According to r2SCAN+rVV10, La₅GeBi₄ (I4/m, No. 87) has a C11 of 110 GPa, a C12 of 33.4 GPa, a C13 of 17.9 GPa, a C33 of 127 GPa, a C44 of 13.5 GPa and a C66 of 27.8 GPa.
At the hybrid DFT (HSE06) level, Si_O in melt-quenched amorphous Al–Hf–O (25 at.% Al, 12.5 at.% Hf and 62.5 at.% O) (mean over sites) (remark: this method failed its lab check; a learned potential made the glass) shows a defect U_eff, charge state +1 of -0.50 eV, a defect U_eff, charge state 0 of 0.88 eV and a defect U_eff, charge state -1 of -0.37 eV.
According to DFT (r2SCAN), K₄BeAsP (R3m, No. 160) has a conduction-band effective mass of 0.31 m_e.
According to r2SCAN+rVV10, MgNpBr₆ (C2/m, No. 12) has a density of states effective mass of holes of 8.4 m_e, a valence-band effective DOS at room temperature of 6.2e+20 cm^-3 and an E(VB) − E(VB−1) in the spin channel of the valence-band maximum of 0.00 eV.
At the r2SCAN+rVV10 with HSE06 band edges level, Cd(0001) on Hf-ended SrHfO3(101) (orthorhombic perovskite structure) shows an n-SBH of 2.61 eV.
At the hybrid DFT (HSE06) level, Rb2UF6 (Immm) shows a size of the largest magnetic moment inside any uranium atomic sphere of 1.68 Bohr magnetons.
At the r2SCAN+rVV10 level, PaOI₂ (R3m, No. 160) shows an E_hull of 0.0 meV atom⁻¹, a cohesive energy (E_coh) of 5.37 eV per atom, a volumetric mass density of 7.67 g/cm3 and an energy of formation including the spin-orbit interaction of -2.219 eV per atom.
According to DFT (r2SCAN), Zn3BeS4 (P-43m) has an average LO phonon energy of 48 meV.
According to DFT-PBEsol, YTi₂N₃ (I4/mmm, No. 139) has a minimum optical phonon frequency ω_min at the Γ point (imaginary modes negative) of 193.0 cm^-1.
At the r2SCAN+rVV10 level, K₂AgAs (Cmcm, No. 63) (at 300 K) shows a κL along a in a single 100 nm grain of 1.2 W m-1 K-1, a b-axis κph within one 100 nm crystallite of 1.0 W m-1 K-1 and a lattice thermal conductivity along the c axis within a single 100 nm grain of 1.6 W m-1 K-1.
At the r2SCAN+U shifted to the HSE06 gap level, Sr₃MgCoO₆ (C2/c, No. 15) shows a refractive index at 589 nm at 26° to the c axis of 2.15, a refractive index at 589 nm for light polarized along b of 2.17 and a n(589 nm) at 30° from the a axis of 2.24.
At the r2SCAN+rVV10 with HSE06 band edges level, Fe_Al in CdAl₄Sb₄S (R3m, No. 160) (site 3a at 0 0 0.39) shows a zero-phonon transition energy for electron capture by the q = 0 defect of 0.76 eV, a structural relaxation energy after a defect of charge 0 captures an electron of 0.13 eV, an average phonon energy for electron capture in charge state 0 of 36 meV, a lower bound to the Huang-Rhys S factor for electron capture at a centre in charge state 0 of 3.7, a classical electron capture barrier for charge state 0 of 0.76 eV and a PL band maximum ħω_max for radiative capture of a CBM electron in charge state 0 of 0.63 eV.